At the r²SCAN level, B-Ta2O5 shows a binding energy Eb of the Frohlich hole polaron of 366 meV and a large-polaron binding energy for electrons of 296 meV.
According to r²SCAN, zinc-blende CdS has a binding energy Eb of the Frohlich hole polaron of 45 meV and a large-polaron binding energy for electrons of 20 meV.
At the r²SCAN level, tetragonal SrS3 (space group No. 113) shows a binding energy Eb of the Frohlich hole polaron of 102 meV and a large-polaron binding energy for electrons of 52 meV.
At the r²SCAN level, orthorhombic Sr2ZnS3 (space group No. 62) shows a binding energy Eb of the Frohlich hole polaron of 92 meV and a large-polaron binding energy for electrons of 60 meV.